Computed values

r2SCAN meta-GGA gives CaBi2MgCdI2Br10 in No. 5 a ΔH_f of -1.23 eV/atom.

r2SCAN meta-GGA gives La5MgIr3O16 in P-1 a ΔH_f of -2.52 eV/atom.

MACE-MPA-0 (machine-learned potential) gives VNi8 in No. 139 a ΔH_f of -0.12 eV/atom.

r²SCAN+D4 predicts that monoclinic TaNi3 has a ΔH_f of -0.33 eV/atom.

PET-OMat-S (machine-learned potential) predicts that BaSr2S3 in No. 164 has a ΔH_f of -2.12 eV/atom.

HSE06 hybrid DFT predicts that ZrSn2O6 in P42/mnm has a ΔH_f of -2.28 eV/atom.

r²SCAN-L gives Pb2HgSnTe3Se in No. 6 (remark: doubtful: it includes the strain energy of another functional's geometry) a ΔH_f of -0.35 eV/atom.

DFT (PBEsol) gives InSn4 in No. 191 a ΔH_f of 0.01 eV/atom.

r²SCAN+rVV10 predicts that NaLuTe2 in No. 166 has a ΔH_f of -1.49 eV/atom.

r2SCAN meta-GGA predicts that ScZr2As2 in No. 127 has a ΔH_f of -1.19 eV/atom.

r2SCAN meta-GGA gives MnAl3 in No. 139 a ΔH_f of -0.20 eV/atom. Measurements on MnAl3 (phase not stated) find a formation enthalpy of -15.3 kcal/mol, or -0.166 eV/atom (298 K).

r2SCAN meta-GGA predicts that LiCdN in No. 160 has a ΔH_f of -0.22 eV/atom.

MACE-MPA-0 (machine-learned potential) gives CaRuFeP2 in No. 119 a ΔH_f of -0.85 eV/atom.

DFT-LDA gives hafnium diarsenide (HfAs2) in No. 62 (remark: doubtful: it includes the strain energy of another functional's geometry) a ΔH_f of -0.82 eV/atom.

HSE06, corrected for spin-orbit coupling gives lead chlorophosphate (Pb5(PO4)3Cl) in No. 176 a ΔH_f of -1.82 eV/atom.

DFT (PBEsol) gives MgAlB4 in P6/mmm a ΔH_f of -0.16 eV/atom.